DFT results

MgPtZn (P-6m2) was studied in DFT-r2SCAN, where its unit cell volume (Z = 1) equals 47.37 Å³.

Hf2MoWO10 (Pm) was studied in DFT-r2SCAN, where its unit cell volume (14 atoms) equals 179.8 Å³.

Within r²SCAN+U, CoTi2O2(PO4)2 (#14) is found to have a unit cell volume of 347.1 Å³ and a number of formula units Z of 2.

Within r²SCAN+rVV10, TiSiS4 (#12) is found to have a unit cell volume of 503.3 Å³ and a number of formula units Z of 4.

LiH (Fm-3m) was studied in DFT-r2SCAN, where its unit cell volume (8 atoms) equals 63.92 Å³.

CsAuClF2 (#12) was studied in DFT-PBEsol, where its unit cell volume equals 541.1 Å³, its number of formula units Z equals 4 and its volume per atom equals 27.06 Å³.

WMoSi4 (#12) was studied in DFT (LDA), where its unit cell volume equals 157.2 Å³ and its number of atoms in the cell equals 12.

Pt2TiS6 (P-3m1) was studied in r²SCAN+rVV10, where its unit cell volume (9 atoms) equals 172.6 Å³.

ScBrI2 (#12) was studied in r²SCAN+D3(BJ), where its unit cell volume equals 562.8 Å³, its number of atoms in the cell equals 16 and its volume per atom equals 35.17 Å³.

Within r²SCAN+rVV10, C5H3ClN6Pd (#15) is found to have a unit cell volume (Z = 8) of 1460 Å³ and a volume per atom of 11.41 Å³.

Within PET-OMat-S (machine-learned potential), KNaCu2S2 (#8) is found to have a unit cell volume of 486.9 Å³ and a number of formula units Z of 4.

Within DFT-r2SCAN, RbCrH4 (#189) is found to have a unit cell volume (Z = 3) of 242.8 Å³.

CuSc2Te2F4 (#123) was studied in r²SCAN+rVV10, where its unit cell volume equals 178.7 Å³, its number of atoms in the cell equals 9 and its volume per atom equals 19.86 Å³.

Hf3SnO8 (#3) was studied in DFT-r2SCAN, where its unit cell volume (Z = 1) equals 145.7 Å³.

Within DFT-r2SCAN, Na2TlBSe4 (I-4) is found to have a unit cell volume (Z = 2) of 414.4 Å³.

MnFe2 (#12) was studied in MEAM (force field) (remark: doubtful), where its unit cell volume (6 atoms) equals 71.88 Å³.

Within DFT (LDA), SnTe (R3m) is found to have a unit cell volume (hexagonal axes) of 179.6 Å³, a number of atoms in the cell of 6 and a volume per atom of 29.94 Å³.

Within DFT-r2SCAN, Sc4GeSe2 (#63) is found to have a unit cell volume (28 atoms) of 594.4 Å³ and a volume per atom of 21.23 Å³.

WMoSe4 (P-6m2) was studied in GFN1-xTB (tight binding) (remark: doubtful: it relaxed to a cell whose proportions differ from the given one's by over 8%), where its unit cell volume (6 atoms) equals 116.1 Å³.

Pb2SnSiP4 (#82) was studied in r²SCAN+rVV10, where its unit cell volume (16 atoms) equals 390.8 Å³.

Within DFT-r2SCAN, AgGaSn2P4 (I-4) is found to have a unit cell volume of 374.9 Å³ and a number of atoms in the cell of 16.

Pb2SrCl6 (#139) was studied in DFT-PBE, where its unit cell volume equals 621.8 Å³ and its number of atoms in the cell equals 18.

Within vdW-DF-C09, AuIn3Sb2Te2 (#115) is found to have a unit cell volume (8 atoms) of 276.6 Å³.

Mn2CrO6 (#12) was studied in DFT-r2SCAN, where its unit cell volume equals 175.1 Å³ and its number of formula units Z equals 2.